Calculated properties

* Fe4Co3Rh (space group P4/mmm): r²SCAN magnetic moment on the iron atom 3.18 μ_B, magnetic moment on the rhodium atom 1.02 μ_B
* CsAsSe2 (space group Pbca), Sn on As's site: HSE (remark: further charges may be stable) (-/0) level relative to the valence band maximum 0.72 eV, (-/0) level's depth below the conduction band minimum 1.28 eV
* B20 CoSi (space group P2<sub>1</sub>3): r²SCAN single-axis rms displacement u<sub>rms</sub> (Co, 298 K) 0.057 Å, single-axis rms displacement u<sub>rms</sub> (Si, 298 K) 0.061 Å
* Nb<sub>2</sub>Se<sub>3</sub> (space group P2<sub>1</sub>/m): r²SCAN Nb 4d partial density of states at the Fermi level per eV per Nb atom 0.77, Se 4p partial density of states at the Fermi level per eV per Se atom 0.13
* film of monoclinic LSO(10-1) on cubic KHgF<sub>3</sub>(100): r2SCAN+rVV10 with HSE06 band edges VBO (Lu<sub>2</sub>SiO<sub>5</sub> − KHgF<sub>3</sub>) 0.37 eV, CBO (Lu<sub>2</sub>SiO<sub>5</sub> − KHgF<sub>3</sub>) 4.72 eV
* Ag<sub>4</sub>ScF<sub>7</sub> (space group C2/m): r²SCAN mean Bader charge on silver atoms 0.76 e, mean Bader charge on scandium atoms 2.24 e, mean Bader charge on fluorine atoms -0.76 e
* Y5Te3 (space group P63/mcm): r2SCAN+rVV10 small-sphere absorption in water over the 400–700 nm range 27 μm²/μm³, small-sphere absorption in water over the 700–1350 nm range 6.4 μm²/μm³
* FePt9Ga2 (space group P4/mmm): r²SCAN V<sub>zz</sub> at the Fe nucleus -0.81 ×10²¹ V/m², η<sub>Q</sub>(Fe) 0.33, V<sub>zz</sub> at the Ga nucleus 0.20 ×10²¹ V/m², η<sub>Q</sub>(Ga) 0.17, size of the Ga NMR quadrupolar coupling C<sub>Q</sub> 0.847 MHz, maximum gallium nuclear quadrupole resonance (NQR) frequency 0.425 MHz
* CaLaFeTiO6 (space group Pc): r2SCAN+U shifted to the HSE06 gap threshold energy for direct absorption of 1 per micrometer 3.61 eV, calculated absorption onset relative to the band gap 0.14 eV, threshold energy for direct absorption of 10 per micrometer 4.08 eV, direct optical absorption coefficient α at λ = 589 nm 0.00 per μm, ideal PCE at 0.5 μm absorber thickness (direct transitions only) 0.9 %
* P<sub>11</sub>I<sub>3</sub> (space group Cm): r2SCAN+rVV10 mean Bader charge on phosphorus atoms 0.03 e, mean Bader charge on iodine atoms -0.09 e
* GaAl<sub>2</sub>N<sub>3</sub> (space group Cm): r²SCAN electron effective mass m<sub>e</sub>* at 22° from a 0.28 m₀, effective mass of electrons along the crystallographic b axis 0.28 m₀, electron effective mass m<sub>e</sub>* at 22° from the (001) normal 0.29 m₀
* CdGa<sub>4</sub>P<sub>4</sub>S (space group R3m): r2SCAN shifted to the HSE06 gap calculated absorption onset relative to the band gap 0.15 eV, threshold energy for direct absorption of 10 per micrometer 3.31 eV, direct optical absorption coefficient α at λ = 589 nm 0.00 per μm, ideal PCE at 0.5 μm absorber thickness (direct transitions only) 11.7 %
* NbPd<sub>8</sub>Al<sub>2</sub> (space group C2/m): r²SCAN rigidity modulus 57.8 GPa, E 157 GPa, Poisson's coefficient ν 0.36, D<sub>calc</sub> 10.2 g/cm^3, bulk modulus under hydrostatic loading 181 GPa, elastic anisotropy (universal index) 1.7
* orthorhombic LaTiO<sub>3</sub>: GGA-PBEsol N(E) within ~0.4 eV of E<sub>F</sub> 0.444 states/eV per atom
* ZnInGa<sub>6</sub> (space group P4/mmm): r²SCAN Drude plasma frequency 10.11 eV, Fermi-surface rms average of v<sub>F</sub> 14.1 ×10⁵ m/s, interconnect figure of merit ρλ 7.25 ×10⁻¹⁶ Ω m², lowest Drude plasma frequency 9.63 eV, ħω_p (max) 10.34 eV, product of bulk resistivity and mean free path (ρ<sub>0λ</sub>) along the optimal axis 6.91 ×10⁻¹⁶ Ω m²
* Sr<sub>3</sub>CrSb<sub>2</sub>O<sub>9</sub> (space group P-3m1): r2SCAN+U distance between the nearest antimony and oxygen atoms 1.98 Å, distance between the nearest chromium and oxygen atoms 2.01 Å, distance between the nearest strontium and oxygen atoms 2.79 Å